Calculated properties

At the GGA-PBE level, Sc₂TaPt₅ (#123) shows a maximum magnetic moment on an individual atom of 0.38 Bohr magnetons, a spontaneous magnetization of 0.00 T, an unsigned degree of spin polarisation at EF of 0.0 % and an energy of the lowest non-ferromagnetic order relative to the ferromagnetic state of -19.4 meV per magnetic atom. At the r²SCAN+U level, Sm₂MnVO₆ (#14) (remark: 4f moments left out) shows a maximum magnetic moment on an individual atom of 4.12 Bohr magnetons, a spontaneous magnetization of 0.00 T and an energy of the lowest non-ferromagnetic order relative to the ferromagnetic state of -2 meV per magnetic atom.